Simulation summary

cubic NaLuOsH₆ in F-43m, no. 216 | DFT-r2SCAN | conventional cell volume: 332.3 Å³ | number of formula units Z: 4
Ca3MgSe4 in P-43m | PBEsol+D3(BJ) | volume of the conventional unit cell: 251.8 Å³ | number of atoms in the cell: 8
MgNb2Rh3Sb3 in Cc | DFT-r2SCAN | unit-cell volume (Z = 4): 708.8 Å³
tetragonal LaRhAl₄Si₂ in P4/mmm, no. 123 | HSE12s | unit cell volume: 143.7 Å³ | number of formula units Z: 1
Nb4Si3 in I4/mmm | DFT-r2SCAN | cell volume: 224.3 Å³ | number of atoms in the cell: 14
tetragonal La₃CuN₃ in P4/mmm, no. 123 | DFT-HSE06 | conventional cell volume: 123.4 Å³ | number of formula units Z: 1
FeB-type YCu in Pnma | DFT-r2SCAN | unit cell volume (8 atoms): 171.8 Å³ | volume per atom: 21.48 Å³
monoclinic La₂Ag₂As₃ in C2/m, no. 12 | DFT-r2SCAN | volume of the conventional unit cell (Z = 4): 682.1 Å³
LiS8 in P-1 | r2SCAN+D3(BJ) | volume of the conventional unit cell: 188.2 Å³ | number of formula units Z: 1
stannite-type Cu₂HgGeTe₄ | DFT-HSE06 | unit cell volume: 461.6 Å³ | number of formula units Z: 2
tetragonal ScPt₂Ga in I4/mmm, no. 139 | DFT-HSE06 | volume of the unit cell (Z = 2): 126.1 Å³
Cd4Be3S6Se in R3m | DFT-r2SCAN | unit cell volume (hexagonal axes, Z = 3): 879.5 Å³ | volume per atom: 20.94 Å³
trigonal GaSc₂In₃N₆ in P3m1, no. 156 | r2SCAN+rVV10 | volume of the conventional unit cell: 139.0 Å³ | number of atoms in the cell: 12
monoclinic Sc₄Ge₂O₄Te in C2/c, no. 15 | DFT-r2SCAN | volume of the unit cell (Z = 4): 710.2 Å³
cubic Ru₂HfSi in Fm-3m, no. 225 | DFT-PBE | unit cell volume (16 atoms): 237.0 Å³
elpasolite Cs2NaLaBr6 in Fm-3m | SevenNet-l3i5+D3(BJ) (machine-learned potential) | unit-cell volume: 1536 Å³ | number of formula units Z: 4 | volume per atom: 38.39 Å³